DFT results

Crystal	Space group	Functional	Result
Sr10Bi3Sb3	P-62m	r²SCAN+rVV10	convex hull distance ΔE_hull 2 meV atom⁻¹; cohesive energy (E_coh) 3.37 eV atom⁻¹; D(EF) 0.05 per eV per atom; bare electronic specific heat coefficient γ 1.8 mJ/(mol K²); theoretical density 5.24 g/cm^3; ΔHf (incl. SOC) -1.147 eV atom⁻¹
VRh6Ga	P4/mmm	DFT (r2SCAN)	convex hull distance ΔE_hull 9 meV atom⁻¹; cohesive energy (E_coh) 5.41 eV atom⁻¹; D(EF) 0.75 per eV per atom; bare electronic specific heat coefficient γ 14.24 mJ/(mol K²); theoretical density 11.26 g/cm^3
Am5V2O12	C2/m	r²SCAN+U	convex hull distance ΔE_hull 13 meV atom⁻¹; D(EF) 0.46 per eV per atom; bare electronic specific heat coefficient γ 20.5 mJ/(mol K²); theoretical density 9.65 g/cm^3; ΔHf (incl. SOC) -3.147 eV atom⁻¹
Ag3PtCl8	C222	r²SCAN+rVV10	convex hull distance ΔE_hull 27 meV atom⁻¹; cohesive energy (E_coh) 2.83 eV atom⁻¹; D(EF) 0.46 per eV per atom; bare electronic specific heat coefficient γ 13.2 mJ/(mol K²); theoretical density 4.63 g/cm^3; ΔHf (incl. SOC) -0.661 eV atom⁻¹